First-principles data

| formula | functional | volume of the conventional unit cell (Z = 4) [Å³] |
|---|---|---|
| γ-O2Te | hybrid DFT (HSE06) | 197.5 |